Simulation summary

r2SCAN gives La3Hf4N3 (P312, No. 149) a unit cell volume of 818.8 Å³ and a number of atoms in the cell of 40.
r2SCAN predicts that NaGe2N3 (Cm, No. 8) has a cell volume V (36 atoms) of 438.8 Å³ and a volume per atom of 12.19 Å³.
r2SCAN gives Fe12CoGe3 (Pm-3m, No. 221) a unit cell volume of 192.0 Å³ and a number of formula units Z of 1.
r2SCAN predicts that marcasite-type ruthenium diantimonide has a volume of the unit cell of 129.0 Å³, a number of formula units Z of 2 and a volume per atom of 21.51 Å³.